Computed values

Zr3NiN (Cmcm) was studied in DFT-HSE06, where its unit cell volume equals 320.3 Å³ and its number of formula units Z equals 4.
Within DFT-r2SCAN, cubic Sc2IrGa (Fm-3m, #225) is found to have a unit-cell volume (16 atoms) of 280.8 Å³ and a volume per atom of 17.55 Å³.